Calculated properties

- K4ScNp3Se8 (R-3m): r2SCAN+rVV10 unit cell volume (hexagonal axes, Z = 3) 1402 Å³
- MgCd₃HgO₅ (P1): r2SCAN+rVV10 volume of the conventional unit cell (10 atoms) 153.4 Å³